tetragonal Ca2TaPt4Si3 [P-4m2, tetragonal]
functional: optB88-vdW
unit cell volume (10 atoms): 183.5 Å³
volume per atom: 18.35 Å³

Sr2Sn2SeS3 [Cm]
functional: hybrid DFT (HSE06)
conventional cell volume: 440.7 Å³
number of formula units Z: 2
volume per atom: 27.55 Å³

rhombohedral PdCoSn6 [R-3, rhombohedral]
functional: hybrid DFT (HSE06)
conventional cell volume (hexagonal axes, 24 atoms): 563.3 Å³

cubic Mg6In2N [Fm-3m, cubic]
functional: DFT-PBEsol
unit-cell volume: 686.4 Å³
number of formula units Z: 4
volume per atom: 19.07 Å³

LaLuS3 [P21/m]
functional: DFT-PBE
unit cell volume: 247.5 Å³
number of atoms in the cell: 10

tetragonal ZrSiO4 [I-4m2, tetragonal]
functional: DFT-PBEsol
unit cell volume: 136.6 Å³
number of atoms in the cell: 12

hcp Hf [P63/mmc, hexagonal]
functional: DFT (r2SCAN)
volume of the conventional unit cell: 44.71 Å³
number of atoms in the cell: 2

triclinic RbPbTiCl6 [P1, triclinic]
functional: r2SCAN+U+rVV10
unit cell volume: 237.6 Å³
number of formula units Z: 1